DFT (r2SCAN) predicts that Si on Ga's site next to a vacancy of In in CuAu-I ordered InGaAs2 [P-4m2] (an ordered alloy) (remark: Si_Ga–v_In can rearrange into a lower defect; v_In can rearrange into a lower defect) has a pairing energy (Si_Ga^+ + Va_In^- → (Si_Ga–Va_In)^0, energy cost of separating the pair) of 0.41 eV. hybrid DFT (HSE06) gives N on S's site next to Re on W's site in 2H-WS2 [P63/mmc] (remark: the donor level of Re_W is probably too deep) a pairing energy (N_S^- + Re_W^+ → (N_S–Re_W)^0, energy cost of separating the pair) of 0.48 eV. DFT (r2SCAN) predicts that interstitial H next to interstitial H in zinc-blende ZnSe [F-43m] has a pairing energy (H_i^+ + H_i^+ → (H_i–H_i)^2+, energy cost of separating the pair) of -0.39 eV and a pairing energy (H_i^- + H_i^+ → (H_i–H_i)^0, energy cost of separating the pair) of 2.59 eV. DFT (r2SCAN) predicts that the Au–Se complex (Au_Si–Se_Si) in diamond cubic Si [No. 227] has a pairing energy (Au_Si^0 + Se_Si^2+ → (Au_Si–Se_Si)^2+, energy cost of separating the pair) of 1.10 eV, a pairing energy (Au_Si^0 + Se_Si^+ → (Au_Si–Se_Si)^+, energy cost of separating the pair) of 1.43 eV, a pairing energy (Au_Si^- + Se_Si^+ → (Au_Si–Se_Si)^0, energy cost of separating the pair) of 1.61 eV and a pairing energy (Au_Si^- + Se_Si^0 → (Au_Si–Se_Si)^-, energy cost of separating the pair) of 1.43 eV. DFT (r2SCAN) predicts that the Mg–Mg complex (Mg_B–Mg_B) in h-BN [No. 194] (remark: Mg_B–Mg_B(+2) can rearrange into a lower defect; the host may rearrange around Mg_B–Mg_B(+2); Mg_B–Mg_B can rearrange into a lower defect) has a pairing energy (Mg_B^+ + Mg_B^+ → (Mg_B–Mg_B)^2+, energy cost of separating the pair) of 1.42 eV. DFT (r2SCAN) predicts that the Sr–Zr complex (Sr_Hf–Zr_Hf) in ferroelectric orthorhombic HfO2 (remark: the host may rearrange around Sr_Hf–Zr_Hf(+1); the host may rearrange around Sr_Hf(+1)) has a pairing energy (Sr_Hf^+ + Zr_Hf^0 → (Sr_Hf–Zr_Hf)^+, energy cost of separating the pair) of 0.01 eV. hybrid DFT (HSE06) predicts that the Al–Cl complex (Al_Ga–Cl_O) in β-Ga2O3 has a pairing energy (Fermi level at the host's own trapped hole's level, energy cost of separating the pair) of -0.05 eV, a pairing energy (E_F at midgap, energy cost of separating the pair) of -0.05 eV, a pairing energy (E_F at the CBM, energy cost of separating the pair) of -0.05 eV and a pairing energy (neutral defects, energy cost of separating the pair) of -0.05 eV. hybrid DFT (HSE06) predicts that the Cl–C complex (Cl_C–C_i) in 4H-CSi [No. 186] (remark: Cl_C–C_i(-1) has rearranged away from the named sites) has a pairing energy (E_F at the CBM, energy cost of separating the pair) of 2.89 eV. hybrid DFT (HSE06) gives the Al–B complex (Al_C–B_C) in cubic diamond (C) a pairing energy (Al_C^+ + B_C^- + h⁺ → (Al_C–B_C)^+, energy cost of separating the pair) of 2.32 eV, a pairing energy (Al_C^+ + B_C^- → (Al_C–B_C)^0, energy cost of separating the pair) of 2.27 eV, a pairing energy (Al_C^0 + B_C^- → (Al_C–B_C)^-, energy cost of separating the pair) of 0.13 eV and a pairing energy (Al_C^- + B_C^- → (Al_C–B_C)^2-, energy cost of separating the pair) of -3.09 eV. DFT (r2SCAN) predicts that the O–Ta complex (O_Se–Ta_W) in 2H-Se2W has a pairing energy (O_Se^0 + Ta_W^- → (O_Se–Ta_W)^-, energy cost of separating the pair) of 0.24 eV. PBE0 gives Al on Zr's site next to N on O's site in monoclinic ZrO2 [P21/c] (remark: the host may rearrange around N_O(+3)) a pairing energy (Al_Zr^- + N_O^3+ → (Al_Zr–N_O)^2+, energy cost of separating the pair) of 2.85 eV. DFT (r2SCAN) predicts that the N–Re complex (N_S–Re_Mo) in molybdenite (MoS2) [No. 194] (remark: the donor level of Re_Mo is probably too deep) has a pairing energy (N_S^- + Re_Mo^+ → (N_S–Re_Mo)^0, energy cost of separating the pair) of 0.50 eV. hybrid DFT (HSE06) predicts that O on N's site next to O on N's site in wurtzite GaN [P63mc] has a pairing energy (O_N^+ + O_N^+ → (O_N–O_N)^2+, energy cost of separating the pair) of -0.46 eV and a pairing energy (O_N^+ + O_N^+ + 2 e⁻ → (O_N–O_N)^0, energy cost of separating the pair) of -0.28 eV. hybrid DFT (HSE06) gives the Ga–Li complex (Ga_Ge–Li_i) in diamond-cubic Ge a pairing energy (E_F at the VBM, energy cost of separating the pair) of 0.38 eV, a pairing energy (E_F at midgap, energy cost of separating the pair) of 0.38 eV, a pairing energy (E_F at the CBM, energy cost of separating the pair) of 0.38 eV and a pairing energy (neutral defects, energy cost of separating the pair) of 1.13 eV. DFT (r2SCAN) gives the vacancy–H complex (Va_Zn–H_i) in cubic SZn a pairing energy (Va_Zn^2- + H_i^+ → (Va_Zn–H_i)^-, energy cost of separating the pair) of 2.19 eV. DFT (r2SCAN) predicts that the Sn–F complex (Sn_Ge–F_i) in zinc-blende GeSi (an ordered alloy) (remark: Sn_Ge(0) can rearrange into a lower defect; F_i(+1) can rearrange into a lower defect; F_i can rearrange into a lower defect) has a pairing energy (Sn_Ge^0 + F_i^+ → (Sn_Ge–F_i)^+, energy cost of separating the pair) of 0.10 eV. hybrid DFT (HSE06) predicts that a vacancy of O next to a vacancy of Si in ZrSiO4 [I41/amd] (remark: v_O–v_Si can rearrange into a lower defect; v_Si can rearrange into a lower defect) has a pairing energy (Va_O^2+ + Va_Si^4- → (Va_O–Va_Si)^2-, energy cost of separating the pair) of 5.58 eV and a pairing energy (Va_O^+ + Va_Si^4- → (Va_O–Va_Si)^3-, energy cost of separating the pair) of 3.53 eV. hybrid DFT (HSE06) predicts that the La–H complex (La_Ca–H_i) in cubic CaF2 (calcium fluoride) [No. 225] (remark: the host may rearrange around La_Ca–H_i(-2); the host may rearrange around La_Ca(-2); some electrons of La_Ca(-2) may be the host's own; a lower state of La_Ca(-2) may be missing) has a pairing energy (E_F at the CBM, energy cost of separating the pair) of 0.00 eV. DFT (r2SCAN) gives Cl on O's site next to Si on Al's site in alpha-Al2O3 [R-3c] (remark: some electrons of Si_Al(-2) may be the host's own) a pairing energy (Cl_O^+ + Si_Al^2- → (Cl_O–Si_Al)^-, energy cost of separating the pair) of 2.02 eV. hybrid DFT (HSE06) predicts that the Al–H complex (Al_Ti–H_i) in anatase O2Ti has a pairing energy (Al_Ti^0 + H_i^+ → (Al_Ti–H_i)^+, energy cost of separating the pair) of 0.15 eV and a pairing energy (Al_Ti^- + H_i^+ → (Al_Ti–H_i)^0, energy cost of separating the pair) of 0.23 eV. hybrid DFT (HSE06) gives the Zn–vacancy complex (Zn_In–Va_P) in zinc-blende InP [No. 216] a pairing energy (E_F at the VBM, energy cost of separating the pair) of 1.26 eV, a pairing energy (E_F at midgap, energy cost of separating the pair) of 0.75 eV, a pairing energy (E_F at the CBM, energy cost of separating the pair) of 0.21 eV and a pairing energy (neutral defects, energy cost of separating the pair) of 1.96 eV. DFT (r2SCAN) gives the Ta–Y complex (Ta_Hf–Y_Zr) in HfZrO4 (hafnium zirconium oxide) [No. 7] (an ordered alloy) (remark: some electrons of Ta_Hf–Y_Zr(-5) may be the host's own; Ta_Hf–Y_Zr(-5) may not be converged; some electrons of Ta_Hf(-4) may be the host's own) a pairing energy (Ta_Hf^4- + Y_Zr^- → (Ta_Hf–Y_Zr)^5-, energy cost of separating the pair) of -0.34 eV. hybrid DFT (HSE06) predicts that the Be–C complex (Be_Al–C_N) in w-AlN (remark: Be_Al–C_N(+6) can rearrange into a lower defect; Be_Al–C_N(+6) may not be converged; C_N(+5) may not be converged) has a pairing energy (Be_Al^0 + C_N^5+ + h⁺ → (Be_Al–C_N)^6+, energy cost of separating the pair) of 3.96 eV. DFT (r2SCAN) gives the Zn–vacancy complex (Zn_Cu–Va_O) in cuprite Cu2O a pairing energy (Zn_Cu^+ + Va_O^0 → (Zn_Cu–Va_O)^+, energy cost of separating the pair) of 0.25 eV, a pairing energy (Zn_Cu^0 + Va_O^0 → (Zn_Cu–Va_O)^0, energy cost of separating the pair) of 0.12 eV and a pairing energy (Zn_Cu^- + Va_O^0 → (Zn_Cu–Va_O)^-, energy cost of separating the pair) of 0.16 eV.